Calculated properties

tetragonal Ag4Zn3Ga intermetallic (P4/mmm) by DFT-r2SCAN => plasma energy ħω_p 8.07 eV, rms band velocity at the Fermi level 13.3 ×10⁵ m/s, bulk resistivity × electron mean free path 10.4 ×10⁻¹⁶ Ω m², ωp,min 7.56 eV, largest principal plasma frequency 8.31 eV, resistivity scaling figure of merit ρλ for the best axis 9.85 ×10⁻¹⁶ Ω m²
MgRh6Si4 (P-6m2) by DFT-r2SCAN => plasma energy ħω_p 3.43 eV, rms band velocity at the Fermi level 4.38 ×10⁵ m/s, bulk resistivity × electron mean free path 19.5 ×10⁻¹⁶ Ω m², ωp,min 3.26 eV, largest principal plasma frequency 3.75 eV, resistivity scaling figure of merit ρλ for the best axis 16.4 ×10⁻¹⁶ Ω m²
SrNiRhGa2 (I-4m2) by DFT-r2SCAN => plasma energy ħω_p 4.17 eV, rms band velocity at the Fermi level 6.41 ×10⁵ m/s, bulk resistivity × electron mean free path 19.1 ×10⁻¹⁶ Ω m², ωp,min 3.62 eV, largest principal plasma frequency 5.10 eV, resistivity scaling figure of merit ρλ for the best axis 13.6 ×10⁻¹⁶ Ω m²
orthorhombic ZrWCr intermetallic (Imma) by DFT-r2SCAN => plasma energy ħω_p 2.77 eV, rms band velocity at the Fermi level 3.18 ×10⁵ m/s, bulk resistivity × electron mean free path 22.1 ×10⁻¹⁶ Ω m², ωp,min 2.15 eV, largest principal plasma frequency 3.07 eV, resistivity scaling figure of merit ρλ for the best axis 17.0 ×10⁻¹⁶ Ω m²
orthorhombic Y4ScAg3 intermetallic (Pmmm) by DFT-r2SCAN => plasma energy ħω_p 2.64 eV, rms band velocity at the Fermi level 2.74 ×10⁵ m/s, bulk resistivity × electron mean free path 21.5 ×10⁻¹⁶ Ω m², ωp,min 2.05 eV, largest principal plasma frequency 3.34 eV, resistivity scaling figure of merit ρλ for the best axis 14.2 ×10⁻¹⁶ Ω m²
hexagonal titanium gallium phosphide (Ti6GaP2) (P-62m) by DFT-r2SCAN => plasma energy ħω_p 2.30 eV, rms band velocity at the Fermi level 3.02 ×10⁵ m/s, bulk resistivity × electron mean free path 28.8 ×10⁻¹⁶ Ω m², ωp,min 1.75 eV, largest principal plasma frequency 3.12 eV, resistivity scaling figure of merit ρλ for the best axis 16.1 ×10⁻¹⁶ Ω m²
Sc4Au3Sn (R-3m) by DFT-r2SCAN => plasma energy ħω_p 3.47 eV, rms band velocity at the Fermi level 4.29 ×10⁵ m/s, bulk resistivity × electron mean free path 20.4 ×10⁻¹⁶ Ω m², ωp,min 3.42 eV, largest principal plasma frequency 3.49 eV, resistivity scaling figure of merit ρλ for the best axis 19.9 ×10⁻¹⁶ Ω m²
Y3PdGa3Si2 (P-62m) by DFT-r2SCAN => plasma energy ħω_p 3.39 eV, rms band velocity at the Fermi level 4.85 ×10⁵ m/s, bulk resistivity × electron mean free path 22.2 ×10⁻¹⁶ Ω m², ωp,min 3.05 eV, largest principal plasma frequency 3.55 eV, resistivity scaling figure of merit ρλ for the best axis 21.0 ×10⁻¹⁶ Ω m²
hexagonal magnesium nickel silicide (MgNi6Si4) (P-6m2) by DFT-r2SCAN => plasma energy ħω_p 3.92 eV, rms band velocity at the Fermi level 4.87 ×10⁵ m/s, bulk resistivity × electron mean free path 17.0 ×10⁻¹⁶ Ω m², ωp,min 3.66 eV, largest principal plasma frequency 4.41 eV, resistivity scaling figure of merit ρλ for the best axis 12.7 ×10⁻¹⁶ Ω m²
orthorhombic Ir2Cu3Zn3 intermetallic (Pmmm) by DFT-r2SCAN => plasma energy ħω_p 5.76 eV, rms band velocity at the Fermi level 8.05 ×10⁵ m/s, bulk resistivity × electron mean free path 12.4 ×10⁻¹⁶ Ω m², ωp,min 4.24 eV, largest principal plasma frequency 6.58 eV, resistivity scaling figure of merit ρλ for the best axis 10.0 ×10⁻¹⁶ Ω m²
tetragonal gold tin selenide (AuSn3Se4) (I4/mmm) by r2SCAN+rVV10 => plasma energy ħω_p 3.89 eV, rms band velocity at the Fermi level 6.88 ×10⁵ m/s, bulk resistivity × electron mean free path 22.9 ×10⁻¹⁶ Ω m², ωp,min 3.75 eV, largest principal plasma frequency 4.14 eV, resistivity scaling figure of merit ρλ for the best axis 20.6 ×10⁻¹⁶ Ω m²
Sc6PdZn5 (Cmmm) by DFT-r2SCAN => plasma energy ħω_p 3.61 eV, rms band velocity at the Fermi level 3.72 ×10⁵ m/s, bulk resistivity × electron mean free path 14.7 ×10⁻¹⁶ Ω m², ωp,min 2.97 eV, largest principal plasma frequency 4.21 eV, resistivity scaling figure of merit ρλ for the best axis 11.0 ×10⁻¹⁶ Ω m²
tetragonal TiTaCo2 intermetallic (P4/mmm) by DFT-r2SCAN => plasma energy ħω_p 4.02 eV, rms band velocity at the Fermi level 3.50 ×10⁵ m/s, bulk resistivity × electron mean free path 12.7 ×10⁻¹⁶ Ω m², ωp,min 3.95 eV, largest principal plasma frequency 4.06 eV, resistivity scaling figure of merit ρλ for the best axis 12.2 ×10⁻¹⁶ Ω m²
orthorhombic copper platinum sulfide (CuPtS2) (Pmna) by DFT-r2SCAN => plasma energy ħω_p 2.79 eV, rms band velocity at the Fermi level 4.28 ×10⁵ m/s, bulk resistivity × electron mean free path 28.2 ×10⁻¹⁶ Ω m², ωp,min 2.42 eV, largest principal plasma frequency 3.15 eV, resistivity scaling figure of merit ρλ for the best axis 22.9 ×10⁻¹⁶ Ω m²
monoclinic cesium yttrium indium telluride (CsYInTe3) (P2_1/m) by r2SCAN+rVV10 => plasma energy ħω_p 1.25 eV, rms band velocity at the Fermi level 2.49 ×10⁵ m/s, bulk resistivity × electron mean free path 84.0 ×10⁻¹⁶ Ω m², ωp,min 0.44 eV, largest principal plasma frequency 1.52 eV, resistivity scaling figure of merit ρλ for the best axis 54.6 ×10⁻¹⁶ Ω m²
monoclinic La6SeS5 (C2/m) by r2SCAN+rVV10 => plasma energy ħω_p 4.69 eV, rms band velocity at the Fermi level 6.07 ×10⁵ m/s, bulk resistivity × electron mean free path 14.5 ×10⁻¹⁶ Ω m², ωp,min 4.34 eV, largest principal plasma frequency 4.86 eV, resistivity scaling figure of merit ρλ for the best axis 13.6 ×10⁻¹⁶ Ω m²